According to r²SCAN, gray tin (Sn) has a cell volume V (8 atoms) of 283.4 Å³ and a volume per atom of 35.42 Å³.

According to r²SCAN, V$_{3}$B$_{4}$ (No. 12) has a unit cell volume (Z = 2) of 118.1 Å³.

According to r²SCAN, ScRhSn$_{2}$ (No. 63) has a volume of the conventional unit cell (Z = 4) of 325.4 Å³.

At the GGA-PBEsol level, TiTaC2 (I41/amd) shows a unit cell volume (Z = 4) of 167.1 Å³.

According to TPSSh, Sr$_{3}$Mg$_{2}$Ag$_{2}$As$_{4}$ (No. 164) has a volume of the unit cell (Z = 1) of 276.4 Å³.

At the MACE-MPA-0 (machine-learned potential) level, In$_{2}$GaAlAs$_{4}$ (No. 111) shows a unit cell volume (8 atoms) of 212.6 Å³.

At the GGA-PBEsol level, Mn2PdNi (P4/mmm) shows a cell volume of 52.38 Å³, a number of atoms in the cell of 4 and a volume per atom of 13.10 Å³.

According to r²SCAN, PbZnSSe (No. 166) has a unit cell volume (hexagonal axes) of 535.8 Å³ and a number of formula units Z of 6.